Calculated properties

* monolayer HfS2 on Ti(10-11): r²SCAN+rVV10 with HSE06 band edges (remark: the sheet didn't stay whole; this method failed a lab check: a barrier's change between two contacts, against spectra) electron barrier 0.515 eV, hole barrier 1.538 eV
* indium phosphide (110) contacted by Gd3Si5: r²SCAN with HSE06 band edges (remark: this method failed a lab check: a barrier's change between two contacts on one III–V crystal; this method failed a lab check: a barrier's change between two nitrides or other such compounds on Si or Ge; 4f levels left out) electron barrier -0.09 eV, hole barrier 1.42 eV
* vanadium nitride (100) [Fm-3m] contact on antimony selenide (101) [Pnma]: r²SCAN+rVV10 with HSE06 band edges (remark: this method failed a lab check: a barrier's change between two metals on one substrate) electron barrier 0.283 eV, hole barrier 1.06 eV
* Fd-3m LaPt2(110) on Fd-3m MgAl2O4(110): r²SCAN+rVV10 with HSE06 band edges (remark: this method failed a lab check: a barrier's change between two metals on one substrate) electron barrier 3.15 eV, hole barrier 4.12 eV
* silicon (001) contacted by pentatantalum trisilicide, with Ca segregation: r²SCAN with HSE06 band edges (remark: this method failed its lab check) electron barrier 0.32 eV, hole barrier 0.80 eV
* Ga2AsP (001) contacted by Er2Pt: r²SCAN with HSE06 band edges (remark: this method failed its lab check; 4f levels left out) electron barrier 0.68 eV, hole barrier 1.13 eV
* Ti2AlN (0001) [P6_3/mmc] contact on potassium peroxide (110) [Cmce], fit 2: r²SCAN+rVV10 with HSE06 band edges (remark: this method failed a lab check: a barrier's change between two metals on one substrate) electron barrier 1.96 eV, hole barrier 2.27 eV
* zinc oxide (0001) contacted by Au2Ga: r²SCAN with HSE06 band edges (remark: this method failed its lab check) electron barrier 0.22 eV, hole barrier 2.28 eV
* silicon (111) contacted by calcium monosilicide, with Al segregation: r²SCAN with HSE06 band edges (remark: this method failed its lab check) electron barrier 0.38 eV, hole barrier 0.74 eV
* LaRu2 (111) [Fd-3m] contact on BaPdS2 (110) [Cmcm]: r²SCAN+rVV10 with HSE06 band edges (remark: this method failed a lab check: a barrier's change between two metals on one substrate) electron barrier 0.30 eV, hole barrier 0.90 eV
* HfAl3 on AlGaN2(0001): r²SCAN with HSE06 band edges (remark: this method failed its lab check) electron barrier 1.30 eV, hole barrier 2.88 eV
* InGaP2 (110) contacted by iridium: r²SCAN with HSE06 band edges (remark: this method failed a lab check: a barrier's change between two contacts on one III–V crystal; this method failed a lab check: a barrier's change between two nitrides or other such compounds on Si or Ge) electron barrier 0.82 eV, hole barrier 0.91 eV